Computed values

1. tetragonal AgCu2NbSe4 in No. 111, antisite Cu on the Nb sublattice (CuNb): r2SCAN+rVV10 with HSE06 band edges unpaired electrons (charge +1) 1, unpaired electrons (charge 0) 2, unpaired electrons (charge -1) 3, unpaired electrons (charge -2) 2
2. hexagonal CaZnOS in No. 186, N-for-S substitution (NS): r2SCAN with HSE06 band edges unpaired electrons (charge 0) 1, unpaired electrons (charge -1) 0.00